Simulation summary

r2SCAN+rVV10 gives Rb2Cu2AuBr6 (space group C2/m) a L* value of 42, a CIELAB a* (+ red, − green) of 2, a b* value of -2 and a chroma in the CIE L*a*b* colour space of 3. r²SCAN gives L12 HfAl3 a L* value of 74, a CIELAB a* (+ red, − green) of 2, a b* value of -4 and a chroma in the CIE L*a*b* colour space of 4. r²SCAN predicts that MgSc2TaN4 (space group P2/m) has a L* value of 43, a CIELAB a* (+ red, − green) of 6, a b* value of -23 and a chroma in the CIE L*a*b* colour space of 24. r²SCAN gives La2RuPd3Ge4 (space group P-4m2) a L* value of 77, a CIELAB a* (+ red, − green) of 2, a b* value of 5 and a chroma in the CIE L*a*b* colour space of 5. r2SCAN+rVV10 gives Ag2ZnSnTe3S (space group Cm) a L* value of 60, a CIELAB a* (+ red, − green) of 2, a b* value of -3 and a chroma in the CIE L*a*b* colour space of 3. r²SCAN gives Ca3Ir2As4 (space group C2/m) a L* value of 72, a CIELAB a* (+ red, − green) of -1, a b* value of 2 and a chroma in the CIE L*a*b* colour space of 3. r²SCAN predicts that Sc8C3ON3 (space group R-3m) has a L* value of 64, a CIELAB a* (+ red, − green) of -7, a b* value of 3 and a chroma in the CIE L*a*b* colour space of 8. r2SCAN+rVV10 gives BaGaBi2 (space group C2/c) a L* value of 78, a CIELAB a* (+ red, − green) of -2, a b* value of -1 and a chroma in the CIE L*a*b* colour space of 3. r²SCAN predicts that ScPdGe (space group Pnma) has a L* value of 74, a CIELAB a* (+ red, − green) of 1, a b* value of 1 and a chroma in the CIE L*a*b* colour space of 1. r²SCAN gives Ag5Ga4 (space group Immm) a L* value of 92, a CIELAB a* (+ red, − green) of -1, a b* value of 2 and a chroma in the CIE L*a*b* colour space of 2. r²SCAN gives YMgGa6 (space group P4/mmm) a L* value of 91, a CIELAB a* (+ red, − green) of 0.00, a b* value of 0.00 and a chroma in the CIE L*a*b* colour space of 0.00. r²SCAN gives La2Ni4Sn3Ge (space group P-4m2) a L* value of 72, a CIELAB a* (+ red, − green) of 3, a b* value of 5 and a chroma in the CIE L*a*b* colour space of 6.